r2SCAN+rVV10 predicts that AgAs₇In₈S₃₂ (P1) (remark: the magnetic order is undecided) has a max. atomic moment of 0.44 μB, a Js of 0.02 T and an energy gain of the FM state over the most stable alternative spin configuration of 0.0 meV per magnetic atom. r²SCAN predicts that Ni2RhIr2 (Cmcm) (remark: the magnetic order is undecided) has a max. atomic moment of 0.72 μB, a Js of 0.45 T, a spin polarization ratio at the Fermi energy (absolute value) of 27 % and an energy gain of the FM state over the most stable alternative spin configuration of 2 meV per magnetic atom. r²SCAN gives Bi₂CoPb₂Pd₅Se₄ (Cm) (remark: the magnetic order is undecided) a max. atomic moment of 1.44 μB, a Js of 0.00 T, a spin polarization ratio at the Fermi energy (absolute value) of 0.00 % and an energy gain of the FM state over the most stable alternative spin configuration of -0.9 meV per magnetic atom. r2SCAN+U+rVV10 gives AgVI3 (R3c) a max. atomic moment of 2.70 μB, a Js of 0.23 T and an energy gain of the FM state over the most stable alternative spin configuration of 1 meV per magnetic atom.